DFT results

We ran SOGGA11 on Sr2Ag2AsPO8 (#38) (remark: doubtful: it includes the strain energy of another functional's geometry) and found that its SrAgAsO4–SrAgPO4 mixing energy (Cmcm endmembers as reference) is 4.073 meV atom⁻¹.